First-principles data

When orthorhombic Cs2Ba2SbP (Cmm2, No. 35) is calculated with r2SCAN+rVV10, the volume per atom is 46.6 A^3/atom.
We ran DFT (PBEsol) on monoclinic YZr5N4 (C2/m, No. 12) and found that its modulus of rigidity is 101 GPa and its elastic modulus is 256 GPa.